compound, symmetry, method, calculated smallest direct gap [eV]
2H-tungsten ditelluride, #194, optB88-vdW, 0.901